Computed values

Crystal	Symmetry	Theory	Lattice energy by CCSD(T) [kJ/mol]
F1 N1 O1	P2₁/m	CCSD(T) on pairs of molecules (with Hartree-Fock, MP2 and D4 for the rest)	25.2